tetragonal Rb$_2$HfClBr$_5$ (space group I4mm, tetragonal)
functional: WC
unit-cell volume (Z = 2): 589.2 Å³
volume per atom: 32.73 Å³

tetragonal YTe (space group P4/nmm, tetragonal)
functional: optB88-vdW
unit-cell volume (4 atoms): 117.6 Å³